Crystal	Symmetry	Method	Result
TiAl2	P-3m1	DFT (PBEsol)	unit cell volume (Z = 1) 48.87 Å³
ScPtAl₄	Cmcm	r2SCAN meta-GGA	cell volume (24 atoms) 417.1 Å³
VRh₂	I4/mmm	HSE06 hybrid DFT	conventional cell volume (Z = 2) 79.98 Å³
La₂Zn₂SiGe	C2/m	PET-OMAD-S (machine-learned potential)	unit cell volume 527.7 Å³; number of formula units Z 4